Formula  Symmetry  Method  Result
Hf$_2$Cu$_3$  P4/nmm, tetragonal  GGA-PBEsol  conventional cell volume 154.1 Å³; number of atoms in the cell 10
UIr2  Fd-3m  GGA-PBEsol  unit cell volume (Z = 8) 410.3 Å³